Within HSE06, Br on the N site in glassy SiN<sub>1.333</sub> (average over sites) (remark: this method failed its lab check in oxides; a learned potential made the glass; the carrier often lies away from the defect) is found to have an E(+/2+) - E<sub>VBM</sub> of 2.15 eV, an E<sub>CBM</sub> - E(+/2+) of 2.06 eV, an E(0/+) - E<sub>VBM</sub> of 1.89 eV and an E<sub>CBM</sub> - E(0/+) of 2.32 eV.